Computed values

Ba4 Mg1 Sr3 (P4/mmm); DFT (r2SCAN); closest Ba–Mg contact distance: 3.75 angstrom; nearest-neighbour spacing d(Ba–Ba): 4.30 angstrom; nearest-neighbour spacing d(Sr–Sr): 4.30 angstrom